Simulation summary

| Crystal | Symmetry | System | Functional | Remark | Result |
|---|---|---|---|---|---|
| tetragonal Ba₄PBiO | I4mm | +0.75% shear strain between [100] and [001] | r²SCAN | - | softest optical mode frequency at q = 0 (negative if unstable) 31.64 cm^-1 |
| glassy Ge₁₄As₂₂Se₆₄ | - | - | r2SCAN+rVV10 | a learned potential made the glass | constant-volume specific heat (harmonic approximation, 100 K) 0.220 J g⁻¹ K⁻¹; constant-volume specific heat (harmonic approximation, 150 K) 0.264 J g⁻¹ K⁻¹; constant-volume specific heat (harmonic approximation, 200 K) 0.286 J g⁻¹ K⁻¹; constant-volume specific heat (harmonic approximation, 250 K) 0.298 J g⁻¹ K⁻¹; constant-volume specific heat (harmonic approximation, 300 K) 0.305 J g⁻¹ K⁻¹; constant-volume specific heat (harmonic approximation, 400 K) 0.313 J g⁻¹ K⁻¹ |
| orthorhombic InMg₅La₆ | Cmmm | - | r²SCAN | - | average Bader volume per La atom 31.5 Å3; average Bader volume per Mg atom 29.2 Å3; average Bader volume per In atom 41.2 Å3 |
| tetragonal Sn₂Pd₉Y | P4/mmm | - | r²SCAN | - | free-carrier plasma frequency 2.89 eV; r.m.s. Fermi speed 5.72 ×10⁵ m/s; ρ·λ 34.9 ×10⁻¹⁶ Ω m²; minimum plasma energy ħω_p 2.47 eV; highest plasma frequency ωp in any direction 3.07 eV; figure of merit ρλ along the optimal transport axis 31.1 ×10⁻¹⁶ Ω m² |
| rhombohedral ZnPSe₃ | R3̄ | - | r2SCAN+rVV10 | - | hole effective mass mh* harmonically averaged over directions 0.626 m_e |
| triclinic AgNiO₅As | P1̄ | - | r2SCAN+U | - | largest magnetic moment from the spin density integrated over an atomic sphere 1.31 μB |
| orthorhombic Ni₃SiP | Pmc2₁ | - | r²SCAN | - | hyperbolic spectral bandwidth Δ(ħω) 0.00 eV; absorptive part ε2 of the interband dielectric function averaged from 800 to 2500 nm 33 |
| orthorhombic V₂Ni₂ZnO₈ | Cmce | - | HSE | - | E_form -2.03 eV/atom |